The (001) surface of C26H36Cd2N2S6 in P-1 (ending in S (out of CS) over H, CdH2 (out of CdCH6), C, 2 C, C, HS, 2 C, 2 C, HS, H, C, 2 C, C, CdCH6, H, CS and CNH2, from the bulk band edges) was studied in r²SCAN+rVV10, where its conduction band minimum below the vacuum level equals 2.25 eV.
tetragonal Hf-Ti-Rh compound HfTiRh in P4/mmm was studied in r2SCAN, where its partial DOS of Hf 5d states at E_F per eV and Hf atom equals 0.47, its partial DOS of Ti 3d states at E_F per eV and Ti atom equals 0.57 and its partial DOS of Rh 4d states at E_F per eV and Rh atom equals 0.46.